formula	space group	system	method	remark	result
hexagonal SrAg₂Au₃	P6/mmm, #191	-	r2SCAN	-	daylight transmission at 10 nm thickness 51 %; hyperbolic bandwidth 0.00 eV; average interband contribution to Im(ε) in the 800–2500 nm range 20
cubic perovskite KZnF₃	-	+2.4% biaxial strain in the (110) plane	r2SCAN	doubtful	orientationally averaged effective hole mass (harmonic average) 1.158 m_e
Np2O2BrCl	P4mm	-	r2SCAN	-	absolute local spin moment on Np including SOC 3.23 μB; net spin magnetic moment including spin–orbit interaction 7.76 μB per formula unit
rhombohedral Ba₂TeS	R3m, #160	-	r2SCAN+rVV10	-	electron eff. mass (ab plane) 0.54 m_e; conduction-band effective mass along c 0.60 m_e
Na3HgF6	R3	-	PBEsol	doubtful: the average over energy may be far from the value at the Fermi level itself, and can even change the other way	density of states N(E) averaged over approximately E_F ± 0.2 eV 1.021 states/eV per atom
InAlVF6	P312	-	r2SCAN+U	-	B_0 43 GPa
monoclinic CuZnGaSe₃	Cm, #8	Ga_Zn	HSE06	-	ε(+/0) − E_v 1.18 eV; E_c − ε(+/0) 0.01 eV
hexagonal Hf₅ZnSb₃	P6₃/mcm, #193	-	r2SCAN	-	rms vibrational amplitude of hafnium along a single axis at T = 298 K 0.070 Å; rms vibrational amplitude of zinc along a single axis at T = 298 K 0.076 Å; rms vibrational amplitude of antimony along a single axis at T = 298 K 0.070 Å
Gd2O2Se	P-3m1	-	r2SCAN	-	G-modulus 62.7 GPa; E-modulus 159 GPa; negative ratio of transverse to axial strain 0.27; ρ_calc 7.83 g/cc; bulk modulus −V(∂P/∂V) 113 GPa; Ranganathan–Ostoja-Starzewski anisotropy index 0.10
tetragonal LaRhPdSbAs	P4/nmm, #129	-	r2SCAN	-	absolute value of eQV_zz/h at the arsenic nucleus 2.85 MHz; highest As NQR frequency 1.43 MHz
monoclinic KYW₂O₈ (1 1 0)	C2/c, #15	outermost layer O, subsurface 2 O	r2SCAN	-	specific surface energy 0.71 J/m²
orthorhombic YSc₂AlN₄	Cmmm, #65	-	r2SCAN	-	calculated band gap 0.59 eV